{"compound": "calcium copper silicide CaCuSi3", "space_group": "I4mm, No. 107", "method": "r²SCAN", "average imaginary part of the interband relative permittivity (800–2500 nm)": 18}
{"compound": "Sr-Pd-Pt-Zn compound Sr2Pd3PtZn4", "space_group": "P-4m2, No. 115", "method": "r²SCAN", "bare plasma frequency ω_pl [eV]": 3.52, "√⟨v_F²⟩ [×10⁵ m/s]": 6.21, "ρ_0 × λ [×10⁻¹⁶ Ω m²]": 27.3, "smallest intraband plasma frequency [eV]": 2.15, "plasma frequency along the direction where it is highest [eV]": 4.04, "best-axis ρλ [×10⁻¹⁶ Ω m²]": 21.4}
{"compound": "strontium zinc oxide Sr2ZnO3", "space_group": "Pnma, No. 62", "system": "Zn antisite on the Sr site, growth environment most conducive to this defect, lattice site 4c (0.22, 0.25, 0.95)", "method": "r2SCAN with HSE06 band edges", "formation energy in the +2 charge state with the Fermi level at the valence band maximum [eV]": 1.37, "formation energy in the +1 charge state with the Fermi level at the valence band maximum [eV]": 0.61, "formation energy in the 0 charge state with the Fermi level at the valence band maximum [eV]": 1.31, "formation energy in the -1 charge state with the Fermi level at the valence band maximum [eV]": 5.06, "formation energy in the -2 charge state with the Fermi level at the valence band maximum [eV]": 9.12}
{"compound": "AuN2Te", "space_group": "P-1, No. 2", "method": "r2SCAN+rVV10", "elastic stiffness constant C11 [GPa]": 50.2, "elastic stiffness constant C12 [GPa]": 7.4, "elastic stiffness constant C13 [GPa]": 5.9, "elastic stiffness constant C22 [GPa]": 15.0, "elastic stiffness constant C23 [GPa]": 7.0, "elastic stiffness constant C33 [GPa]": 10.0}
{"compound": "barium iridium silicide BaIr4Si4", "space_group": "I4/m, No. 87", "method": "r²SCAN", "EFG V_zz (Ba) [×10²¹ V/m²]": 6.37, "barium electric field gradient (EFG) asymmetry parameter": 0.00, "Ba quadrupolar coupling constant C_Q (absolute value) [MHz]": 36.3, "maximum barium nuclear quadrupole resonance (NQR) frequency [MHz]": 18.2, "EFG V_zz (Si) [×10²¹ V/m²]": 4.47, "silicon electric field gradient (EFG) asymmetry parameter": 0.83}
{"compound": "CrGeOS", "space_group": "Imm2", "method": "r2SCAN+rVV10", "orbital-resolved DOS at E_F for Cr 3d (eV⁻¹ per Cr atom)": 0.78, "orbital-resolved DOS at E_F for Ge 4s (eV⁻¹ per Ge atom)": 0.048, "orbital-resolved DOS at E_F for Ge 4p (eV⁻¹ per Ge atom)": 0.23, "orbital-resolved DOS at E_F for O 2p (eV⁻¹ per O atom)": 0.14, "orbital-resolved DOS at E_F for S 3p (eV⁻¹ per S atom)": 0.17}
{"compound": "Mn-Pt compound MnPt3", "space_group": "I4/mmm, No. 139", "method": "r²SCAN", "remark": "metallic, and in good metals electrons carry most of the heat", "κ_e at 300 K (Wiedemann–Franz, PBEsol) [W/mK]": 32, "Pugh's ratio B/G": 2.52, "speed of sound (longitudinal) [km s⁻¹]": 4.39, "transverse sound velocity [km s⁻¹]": 2.23, "average sound velocity [km s⁻¹]": 2.50, "Debye temp. [K]": 302, "κ_min [W/mK]": 0.81}
{"compound": "D1a MoNi4", "system": "(110) plane strained biaxially by -1%", "method": "DFT-LDA", "near-Fermi-level density of states (DOS, window half-width ≈ 0.2 eV) [states/eV per atom]": 1.002}
{"compound": "Hf2BC", "space_group": "Cmcm", "method": "r²SCAN", "5d orbital population per Hf atom (occupied states)": 2.9, "2p orbital population per B atom (occupied states)": 2.6, "DOS-weighted average of E − E_F over occupied B 2p states [eV]": -3.48, "2p orbital population per C atom (occupied states)": 3.4, "DOS-weighted average of E − E_F over occupied C 2p states [eV]": -3.11}
{"compound": "Ca3Ge2P4", "space_group": "P21/c", "system": "electrons", "method": "r2SCAN + spin-orbit coupling", "remark": "The undoped crystal's own electrons and holes change the coefficient by 10 μV/K or more up to 10¹⁸ per cm³ at 900 K, and the second set's often at heavier doping and lower temperature too. Those values hang on the gap, and on giving electrons and holes the same relaxation time. r2SCAN usually makes a gap too narrow. HSE06 gives these bands a gap of 1.37 eV", "900 K Seebeck coefficient when doped to 1e+18 carriers per cubic centimeter [μV/K]": -614, "900 K Seebeck coefficient when doped to 1e+19 carriers per cubic centimeter [μV/K]": -470, "900 K Seebeck coefficient when doped to 1e+20 carriers per cubic centimeter [μV/K]": -275, "900 K Seebeck coefficient when doped to 1e+21 carriers per cubic centimeter [μV/K]": -94}
{"compound": "potassium hafnium oxide K4Hf5O12", "space_group": "P-3m1, No. 164", "method": "HSE", "theoretical E_gap [eV]": 4.73}
{"compound": "Sr-Ca-Ag-Al compound SrCa2Ag2Al7", "space_group": "R-3m, No. 166", "method": "r²SCAN", "Ca quadrupolar coupling constant C_Q (absolute value) [MHz]": 0.087, "maximum calcium nuclear quadrupole resonance (NQR) frequency [MHz]": 0.019, "EFG V_zz (Ag) [×10²¹ V/m²]": -4.42, "silver electric field gradient (EFG) asymmetry parameter": 0.00}
{"compound": "CaYFe2O6", "space_group": "Pmn21", "method": "r2SCAN+U shifted to the HSE06 gap", "theoretical absorption onset relative to the band gap [eV]": 0.29, "photon energy at which the direct absorption coefficient reaches 10 μm⁻¹ [eV]": 1.63, "ideal solar cell efficiency for a 0.5 μm thick absorber with direct absorption only [%]": 24.3}
{"compound": "TiNbMoSb2Te5", "space_group": "Cm, No. 8", "method": "r2SCAN+rVV10", "D_calc [g/cm^3]": 7.97, "energy relative to the most stable decomposition products [meV/atom]": 67, "cohesion energy [eV atom⁻¹]": 4.00}
{"compound": "Ru-Pt-Ni compound Ru4PtNi", "space_group": "P3m1, No. 156", "method": "HSE", "average volume per atom [A^3/atom]": 13.2}
{"compound": "Ho-Al compound HoAl3", "space_group": "Pm-3m, No. 221", "system": "(111) surface plane, HoAl3 termination above HoAl3", "method": "r²SCAN", "work function [eV]": 4.17}